Br1 Ca2 N1 (R-3m) was studied in r²SCAN, where its highest polar longitudinal frequency equals 501 cm-1.
HfSeS (P3m1) was studied in r2SCAN and r2SCAN+rVV10, where its highest polar longitudinal frequency equals 316 cm-1.
Within r2SCAN+U and HSE06, MnWO4 (P2/c) is found to have a highest polar longitudinal frequency of 887 cm-1.
Within r2SCAN+U and HSE06, F6 Ge1 Ni1 (R-3) is found to have a highest polar longitudinal frequency of 699 cm-1.
Bi1 S2 (P21) was studied in r2SCAN and r2SCAN+rVV10, where its highest polar longitudinal frequency equals 488 cm-1.
Within r²SCAN, clinopyroxene CaZnGe2O6 (C2/c) is found to have a highest polar longitudinal frequency of 872 cm-1.
Cd1 Hg1 Te2 (P-4m2) was studied in r2SCAN and r2SCAN+rVV10, where its highest polar longitudinal frequency equals 156 cm-1.
Within r2SCAN and r2SCAN+rVV10, Ba1 Cu1 La1 S2 Te1 (Cmcm) is found to have a highest polar longitudinal frequency of 279 cm-1.
Co(VO)2(PO4)2·4H2O (P-1) was studied in r2SCAN+U and HSE06, where its highest polar longitudinal frequency equals 3598 cm-1.
Within r2SCAN+U and HSE06, Mg31 Ni1 O32 (Pm-3m) is found to have a highest polar longitudinal frequency of 718 cm-1.
Lu1 O19 Ta7 (P-6c2) was studied in r²SCAN, where its highest polar longitudinal frequency equals 991 cm-1.
La2SiO5 (C2/c) was studied in r²SCAN, where its highest polar longitudinal frequency equals 1000 cm-1.
Within r²SCAN, Bi2 Br1 Dy1 O4 (P4/mmm) is found to have a highest polar longitudinal frequency of 539 cm-1.
Ga1 In1 S1 Te3 Zn1 (P1) was studied in r2SCAN and r2SCAN+rVV10, where its highest polar longitudinal frequency equals 333 cm-1.
B6 Ba2 O12 Sr1 (R-3c) was studied in r²SCAN, where its highest polar longitudinal frequency equals 1516 cm-1.
Within r²SCAN, Al2 Ca2 O9 Sn2 (Pbcn) is found to have a highest polar longitudinal frequency of 908 cm-1.
Within r2SCAN+U and HSE06, K1 Mn1 Na1 O2 (Cccm) is found to have a highest polar longitudinal frequency of 607 cm-1.
Within r2SCAN+rVV10 and PBEsol+U, Ba3 S4 Se3 V2 (P63) is found to have a highest polar longitudinal frequency of 498 cm-1.
Ba3Al10GeO20 (C2/m) was studied in r²SCAN, where its highest polar longitudinal frequency equals 990 cm-1.
Cd4BeS5 (I-4) was studied in r²SCAN, where its highest polar longitudinal frequency equals 507 cm-1.
Se1 Te2 Zn3 (Cc) was studied in r2SCAN and r2SCAN+rVV10, where its highest polar longitudinal frequency equals 229 cm-1.
Within r²SCAN, Na2W2O7 (Cmc21) is found to have a highest polar longitudinal frequency of 973 cm-1.
Mo3 Se2 Te4 (P-6m2) was studied in r2SCAN and r2SCAN+rVV10, where its highest polar longitudinal frequency equals 337 cm-1.
Within r2SCAN and HSE06, Ge1 O6 Pd1 Te1 (P-31c) is found to have a highest polar longitudinal frequency of 732 cm-1.